Simulation summary

Task: estimate the r²SCAN result for Ce1 Li1 Np2 Se4 [No. 10].
Answer: magnetic moment 10.10 μB/formula unit

Task: estimate the r2SCAN+rVV10 result for Hg1 Mg1 Se1 Te1 [No. 160].
Answer: magnetic moment 0.00 μB per formula unit

Q: What does r²SCAN give for Co1 Ga5 Hf1 [No. 139]?
A: The total magnetic moment is 0.00 μB/formula unit.

Q: What does r2SCAN+U give for Ac2 Co1 Ni1 O6 [No. 12]?
A: The net magnetic moment is 3.0 μB per formula unit.

Task: estimate the r²SCAN result for Mg6PtAg5 [Cmmm].
Answer: magnetic moment 0.00 μB per formula unit

Task: estimate the r²SCAN result for Ac1 Au4 Zn6 [No. 187].
Answer: net moment 0.00 μB/formula unit

Task: estimate the HSE06 result for Al1 Ce2 O6 Ti1 [No. 148] (remark: another spin order may be lower).
Answer: total spin moment 3.0 μB/formula unit

Q: What does r²SCAN give for Hf1 O32 Zr15 [No. 1]?
A: The magnetic moment is 0.00 μB/formula unit.

Q: What does PBEsol give for Hg3 Mn1 S2 Te2 [No. 166] (remark: another spin order may be lower)?
A: The total magnetic moment is 4.60 μB per formula unit.

Task: estimate the r²SCAN result for Gd1 Pd1 Pt1 [No. 62] (remark: the magnetic order is undecided).
Answer: total magnetic moment 0.00 μB/formula unit

Task: estimate the r2SCAN+rVV10 result for Ba2 Cs3 S6 U1 [No. 12].
Answer: net moment 1.00 μB/formula unit

Task: estimate the r²SCAN result for K2 O3 Sn2 [No. 62].
Answer: net moment 0.00 μB/formula unit

Q: What does r²SCAN give for B4 Hf1 Ta1 [No. 71]?
A: The net magnetisation per formula unit is 0.00 Bohr magnetons.

Task: estimate the r2SCAN+rVV10 result for Ga6 Y1 [No. 125].
Answer: magnetic moment per formula unit 0.00 μB

Q: What does r²SCAN give for H1 Ni1 Pd2 [No. 164]?
A: The magnetic moment is 0.00 μB/formula unit.

Q: What does PBE give for CdI3Br [Fddd]?
A: The net moment per formula unit is 0.00 μB.

Q: What does r2SCAN+rVV10 give for HfTiN2Cl2 [P2/m]?
A: The total spin moment is 0.00 μB per formula unit.

Task: estimate the r²SCAN result for Ac1 Al1 O6 Sr1 Ti1 [No. 129].
Answer: magnetic moment per formula unit 0.00 μB

Q: What does r²SCAN give for La2 P1 S1 [No. 166]?
A: The total spin moment is 0.00 μB per formula unit.

Task: estimate the PBEsol+SOC result for Ca1 Mn1 Rh1 Si2 [No. 119].
Answer: magnetic moment per formula unit 2.46 μB

Q: What does WC give for Ge4 La1 V1 [No. 22] (remark: another spin order may be lower)?
A: The magnetic moment is 0.75 μB per formula unit.

Task: estimate the r²SCAN result for F1 Mg5 Na1 O5 [No. 123].
Answer: net moment 0.00 μB/formula unit

Task: estimate the r2SCANh result for Ca1 H6 Na1 Y1 [No. 174].
Answer: magnetic moment 0.00 μB per formula unit

Q: What does r²SCAN give for calcium telluride (CaTe) [No. 194]?
A: The total magnetic moment is 0.00 μB per formula unit.